PBEsol+DMFT gives TaNb2Mn3 (110) (space group No. 123) (4.3 Å film) a Sommerfeld parameter γ of 72.78 mJ/(mol K²).